Task: estimate the r²SCAN+rVV10 shifted to the HSE06 gap result for Br2 O11 Te6 in Cmcm.
Answer: na(589 nm) 2.35, b-axis refractive index at 589 nm 2.45 and refractive index nc at 589 nm 2.37

Q: What does PBEsol give for Al1 Cr2 in P-3m1 (uud state)?
A: The atomic volume is 12.0 A^3/atom.

Q: What does r2SCAN give for F4 H2 K1 Tl1 in I422?
A: The main component Vzz of the EFG tensor at K is -0.44 ×10²¹ V/m², the (Vxx − Vyy)/Vzz at the K site is 0.00, the magnitude of CQ(K) is 0.640 MHz, the highest K NQR frequency is 0.320 MHz, the main component Vzz of the EFG tensor at Tl is -1.95 ×10²¹ V/m² and the (Vxx − Vyy)/Vzz at the Tl site is 0.00.

Q: What does r2SCAN give for Si2 Sn1 in I4_1/amd (+1.6% (110) biaxial strain)?
A: The atomic volume is 25.1 A^3/atom.

Q: What does r2SCAN give for Y2Rh5As2 in P4/mmm?
A: The main component Vzz of the EFG tensor at As is 13.2 ×10²¹ V/m², the (Vxx − Vyy)/Vzz at the As site is 0.00, the magnitude of CQ(As) is 99.6 MHz and the highest As NQR frequency is 49.8 MHz.

Experiment gives Fe2MnSi (Fm-3m) a = 5.663 Å (L21, 298 K).
Q: What does r2SCAN give for Fe2MnSi in Fm-3m?
A: The lattice parameter along the a axis is 5.570 Å.

Q: What does mTASK give for ZrTe2 (zirconium ditelluride) in R-3m?
A: The D(E) averaged from about 0.2 eV below to about 0.2 eV above EF is 0.106 states/eV per atom.

Task: estimate the OFR2 result for TiNb2WP4 in Pmm2.
Answer: formation energy -0.92 eV atom⁻¹

Q: What does r²SCAN+rVV10 give for Co2 Pd1 Te6 in P-31m?
A: The magnitude of CQ(Pd) is 19.5 MHz, the highest Pd NQR frequency is 5.86 MHz, the main component Vzz of the EFG tensor at Te is 15.9 ×10²¹ V/m² and the (Vxx − Vyy)/Vzz at the Te site is 0.44.

Task: estimate the r²SCAN+rVV10 shifted to the HSE06 gap result for Cl3 Pm2 in C2/m (remark: 4f levels left out).
Answer: theoretical onset–gap separation (E_onset − E_gap) 0.09 eV, direct absorption edge (α = 10 μm⁻¹) 1.45 eV, direct optical absorption coefficient α at λ = 589 nm 32 per μm and ideal solar cell efficiency for a 0.5 μm thick absorber with direct absorption only 29.9 %

Q: What does r²SCAN with HSE06 band edges give for a vacancy on the molybdenum sublattice (V_Mo) in Ag6 Mo10 O33 in P-1 (2i site, fractional coordinates 0.18, -0.0, 0.68, in equilibrium with the competing phases the host would decompose into) (remark: further charges may be stable)?
A: The formation energy (charge 0, Fermi level at VBM) is 5.89 eV, the formation energy (charge -1, Fermi level at VBM) is 6.50 eV, the formation energy (charge -2, Fermi level at VBM) is 7.33 eV, the formation energy (charge -3, Fermi level at VBM) is 9.45 eV, the formation energy (charge -4, Fermi level at VBM) is 11.86 eV and the formation energy (charge -5, Fermi level at VBM) is 14.91 eV.

Q: What does r2SCAN give for a random alloy of Sc0.625Y0.375AlO3 in Pnma?
A: The formation energy is -3.58 eV atom⁻¹.